Computed values

Compound  Symmetry  System  Functional  Remark  Electron band mass [m0]  observed
RbScS2O8  P-3m1, trigonal  -  DFT-PBEsol  doubtful  1.18  -
WSTe  Pm, monoclinic  -  HSE06+D3  -  0.51  -
KZn4As3  R-3m, rhombohedral  -  DFT-r2SCAN  -  0.13  -
LiO2I  C2/c, monoclinic  -  AM05  doubtful: the gap is so narrow that the bands may be inverted  0.35  -
NaAlSiO4  I-4, tetragonal  -  DFT-r2SCAN  -  0.49  -
β-cristobalite SiO2  I-42d  +2.4% biaxial strain in the (100) plane  optB88-vdW  -  0.58  SiO2 (amorphous): electron mass 0.5 m_e (film, tunnelling effective mass, thermally grown thin oxide, Fowler-Nordheim tunnelling)
NaTlHgF6  P42nm  -  DFT-r2SCAN  -  0.51  -
zinc-blende beryllium monosulfide  F-43m, cubic  -0.75% biaxial strain in the (111) plane  DFT-r2SCAN  -  0.36  -
CsLiPbCl4  P21/m, monoclinic  -  r²SCAN+rVV10  -  1.70  -
CsKSe  P4/nmm, tetragonal  -  MS-B86bl  -  0.32  -
Cd7S6Se  R3m  -  PBEsol+D3(BJ)  -  0.10  -
KInCl4  I-4, tetragonal  -  DFT (LDA)  -  0.52  -